Crystal  Space group  Method  Result
CuFe(PO4)2  R3  r2SCAN+U  unit cell volume (hexagonal axes, 108 atoms) 1268 Å³
LiLu2TaO6  Pmn21  r2SCAN meta-GGA  unit cell volume 255.0 Å³; number of formula units Z 2; volume per atom 12.75 Å³
CIn2O  No. 156  GGA-PBE  unit cell volume 69.04 Å³; number of formula units Z 1; volume per atom 17.26 Å³
chalcopyrite AgGaS2  I-42d  DFT-LDA  unit cell volume (Z = 4) 328.1 Å³; volume per atom 20.51 Å³
GeO12Si4Sn  No. 21  r2SCAN meta-GGA  unit cell volume 549.5 Å³; number of formula units Z 2
B15Na  No. 24  r2SCAN meta-GGA  unit cell volume (Z = 4) 485.8 Å³
Os3Si5Y2  No. 58  r2SCAN meta-GGA  unit cell volume 650.8 Å³; number of formula units Z 4; volume per atom 16.27 Å³
As2Sb4Se3  No. 12  GGA-PBEsol  unit cell volume (Z = 2) 479.4 Å³; volume per atom 26.64 Å³
CaFe2O4-type BaLa2O4  -  HSE06 hybrid DFT  unit cell volume 500.6 Å³; number of formula units Z 4; volume per atom 17.88 Å³
tin(IV) sulfide  No. 166  HSE06+D3  unit cell volume (hexagonal axes) 392.4 Å³; number of formula units Z 6
BaSn5  No. 191  r2SCAN meta-GGA  unit cell volume (6 atoms) 182.5 Å³
CGePbSi8Sn  No. 1  HISS  unit cell volume 242.9 Å³; number of formula units Z 1; volume per atom 20.24 Å³